Calculated properties

crystal; space group; method; remark; energy relative to the Pmmn structure [meV/atom]
Cu2InSn; Amm2; rVV10; doubtful: it includes the strain energy of another functional's geometry; 26.08